{"formula": "Ce2 Cu1 Ir3", "sg": "R-3m, No. 166", "case": "193Ir Mössbauer effect", "xc": "DFT (r2SCAN)", "δ_IS (Ir, rel. to Ir metal) [mm/s]": 1.12}